First-principles data

* BaSbSe2F (P-1): r2SCAN+rVV10 vibrational entropy S_vib at T = 50 K 34.0 J/(mol K), vibrational entropy S_vib at T = 100 K 83.5 J/(mol K), vibrational entropy S_vib at T = 200 K 154.5 J/(mol K), vibrational entropy S_vib at T = 298 K 201.0 J/(mol K), vibrational entropy S_vib at T = 600 K 286.5 J/(mol K), vibrational entropy S_vib at T = 1000 K 349.5 J/(mol K)
* tetragonal Ni₂Pd₂AsP (P4mm, tetragonal): PBEsol+DMFT Sommerfeld constant 9.018 mJ/(mol K²)
* cubic RuPdP (ruthenium palladium phosphide) (F-43m, cubic): r2SCAN lowest ω_opt(Γ) (< 0 if imaginary) 237.3 cm^-1, isotropically averaged linear thermal expansion coefficient (TEC) at 300 K 8.219 ×10⁻⁶ K⁻¹, Grüneisen parameter at 300 K 2.111, heat capacity at 300 K under constant pressure 69.36 J/(mol K), 298.15 K entropy 81.69 J/(mol K)
* tetragonal LaScSn intermetallic (I4/mmm, tetragonal): r2SCAN E above hull 0.0 meV atom⁻¹, energy of cohesion 4.52 eV atom⁻¹, density of states at the Fermi level 0.55 per eV per atom, unrenormalised electronic heat capacity coefficient 3.90 mJ/(mol K²), density 5.64 g/cc, heat of formation with spin-orbit effects included -0.781 eV atom⁻¹
* monoclinic In₆Se₇ (indium selenide) (P2₁/m, monoclinic): r2SCAN+rVV10 vibrational entropy S_vib at T = 50 K 100 J/(mol K), vibrational entropy S_vib at T = 100 K 242 J/(mol K), vibrational entropy S_vib at T = 200 K 437 J/(mol K), vibrational entropy S_vib at T = 298 K 560 J/(mol K), vibrational entropy S_vib at T = 600 K 784 J/(mol K), vibrational entropy S_vib at T = 1000 K 949 J/(mol K)
* AgHg2PO4 (Pbam): r2SCAN isochoric heat capacity C_V at T = 50 K 58.4 J/(mol K), isochoric heat capacity C_V at T = 100 K 94.4 J/(mol K), isochoric heat capacity C_V at T = 200 K 131.2 J/(mol K), isochoric heat capacity C_V at T = 298 K 152.0 J/(mol K), isochoric heat capacity C_V at T = 600 K 181.6 J/(mol K), isochoric heat capacity C_V at T = 1000 K 192.0 J/(mol K)
* trigonal Co₂AlSi₂ (cobalt aluminum silicide) (P-3m1, trigonal), +1.5% biaxial strain parallel to (10-10): PBEsol+DMFT Sommerfeld constant 3.945 mJ/(mol K²)
* orthorhombic IrCuN₄ (iridium copper nitride) (Cmmm, orthorhombic): PBEsol+DMFT (remark: doubtful: the run may have ended in a false, metastable or unconverged electronic or spin state) Sommerfeld constant 9.780 mJ/(mol K²)
* Y3Fe4Ga4 (I-43m), (001) surface, 3.6 Å film: PBEsol+DMFT Sommerfeld constant 385.1 mJ/(mol K²)
* trigonal gold (Au) (P-3c1, trigonal): r2SCAN, harmonic band-edge frequency ratio f_upper/f_lower of the first phononic bandgap calculated with r2SCAN (1 if no gap exists) 1, vibrational zero-point energy at the r²SCAN level 15.5 meV atom⁻¹, DFT (r2SCAN) vibrational entropy at T = 298 K 50.4 J/(mol K); vs observed: Au (Fm-3m): standard entropy 48 J/(mol K) (300 K, calorimetry)
* hexagonal YPt₂B (yttrium platinum boride) (P6₂22, hexagonal): r2SCAN E above hull 0.0 meV atom⁻¹, energy of cohesion 6.52 eV atom⁻¹, density of states at the Fermi level 0.20 per eV per atom, unrenormalised electronic heat capacity coefficient 1.88 mJ/(mol K²), density 12.49 g/cc, heat of formation with spin-orbit effects included -1.075 eV atom⁻¹
* tetragonal Ba₂SrB₁₈ (barium strontium boride) (P4/mmm, tetragonal): r2SCAN E above hull 2 meV atom⁻¹, energy of cohesion 6.10 eV atom⁻¹, density of states at the Fermi level 0.01 per eV per atom, unrenormalised electronic heat capacity coefficient 0.4 mJ/(mol K²), density 4.04 g/cc
* trigonal KTl₃Mn₂Cl₉ (potassium thallium manganese chloride) (P-3m1, trigonal): r2SCAN+U+rVV10 E above hull 79 meV atom⁻¹, density of states at the Fermi level 0.15 per eV per atom, unrenormalised electronic heat capacity coefficient 5.2 mJ/(mol K²), density 4.24 g/cc, heat of formation with spin-orbit effects included -1.375 eV atom⁻¹
* cubic Y₆Mg₂₃Co intermetallic (Fm-3m, cubic): r2SCAN E above hull 0.0 meV atom⁻¹, energy of cohesion 2.38 eV atom⁻¹, density of states at the Fermi level 0.61 per eV per atom, unrenormalised electronic heat capacity coefficient 42.9 mJ/(mol K²), density 2.62 g/cc
* tetragonal Y₂Cu₄Ga₃Al intermetallic (P-4m2, tetragonal): r2SCAN E above hull 7 meV atom⁻¹, energy of cohesion 4.08 eV atom⁻¹, density of states at the Fermi level 0.45 per eV per atom, unrenormalised electronic heat capacity coefficient 10.7 mJ/(mol K²), density 6.59 g/cc
* roquesite (copper indium sulfide) (CuInS2): r2SCAN isotropically averaged linear thermal expansion coefficient (TEC) at 300 K 8.118 ×10⁻⁶ K⁻¹, Grüneisen parameter at 300 K 1.008, heat capacity at 300 K under constant pressure 92.24 J/(mol K), 298.15 K entropy 133.32 J/(mol K)
* tetragonal La₄Sb₂N (I4/mmm, tetragonal): r2SCAN+rVV10 E above hull 64 meV atom⁻¹, energy of cohesion 5.22 eV atom⁻¹, density of states at the Fermi level 0.61 per eV per atom, unrenormalised electronic heat capacity coefficient 10.08 mJ/(mol K²), density 6.59 g/cc, heat of formation with spin-orbit effects included -1.324 eV atom⁻¹
* trigonal SrMn₂Sb₂ (strontium manganese antimonide) (P-3m1, trigonal): r2SCAN+rVV10 vibrational entropy S_vib at T = 50 K 28.0 J/(mol K), vibrational entropy S_vib at T = 100 K 79.0 J/(mol K), vibrational entropy S_vib at T = 200 K 152.5 J/(mol K), vibrational entropy S_vib at T = 298 K 199.5 J/(mol K), vibrational entropy S_vib at T = 600 K 285.0 J/(mol K), vibrational entropy S_vib at T = 1000 K 348.5 J/(mol K)
* tetragonal Ba₃Sr₄Mg intermetallic (P4/mmm, tetragonal): r2SCAN E above hull 23 meV atom⁻¹, energy of cohesion 1.88 eV atom⁻¹, density of states at the Fermi level 0.83 per eV per atom, unrenormalised electronic heat capacity coefficient 15.60 mJ/(mol K²), density 2.93 g/cc
* monoclinic AsP₅ (Cm, monoclinic): r2SCAN+rVV10 isochoric heat capacity C_V at T = 50 K 27.0 J/(mol K), isochoric heat capacity C_V at T = 100 K 62.4 J/(mol K), isochoric heat capacity C_V at T = 200 K 108.0 J/(mol K), isochoric heat capacity C_V at T = 298 K 127.2 J/(mol K), isochoric heat capacity C_V at T = 600 K 143.4 J/(mol K), isochoric heat capacity C_V at T = 1000 K 147.6 J/(mol K)
* cubic K₂SrNiN₆O₁₂ (Fm-3, cubic): r2SCAN+U vibrational entropy S_vib at T = 50 K 53 J/(mol K), vibrational entropy S_vib at T = 100 K 174 J/(mol K), vibrational entropy S_vib at T = 200 K 374 J/(mol K), vibrational entropy S_vib at T = 298 K 517 J/(mol K), vibrational entropy S_vib at T = 600 K 818 J/(mol K), vibrational entropy S_vib at T = 1000 K 1069 J/(mol K)
* rhombohedral K₂BiInI₆ (potassium bismuth indium iodide) (R3, rhombohedral): r2SCAN+rVV10 vibrational entropy S_vib at T = 50 K 173 J/(mol K), vibrational entropy S_vib at T = 100 K 317 J/(mol K), vibrational entropy S_vib at T = 200 K 481 J/(mol K), vibrational entropy S_vib at T = 298 K 579 J/(mol K), vibrational entropy S_vib at T = 600 K 753 J/(mol K), vibrational entropy S_vib at T = 1000 K 880 J/(mol K)
* tetragonal Mg₂Ru₅AlB₂ (magnesium ruthenium aluminum boride) (P4/mbm, tetragonal): r2SCAN E above hull 89 meV atom⁻¹, energy of cohesion 5.38 eV atom⁻¹, density of states at the Fermi level 0.71 per eV per atom, unrenormalised electronic heat capacity coefficient 16.6 mJ/(mol K²), density 7.83 g/cc
* tetragonal HgNbCl₄ (mercury niobium chloride) (P4/mcc, tetragonal): r2SCAN+rVV10 E above hull 84 meV atom⁻¹, energy of cohesion 3.39 eV atom⁻¹, density of states at the Fermi level 0.08 per eV per atom, unrenormalised electronic heat capacity coefficient 1.14 mJ/(mol K²), density 4.93 g/cc, heat of formation with spin-orbit effects included -1.257 eV atom⁻¹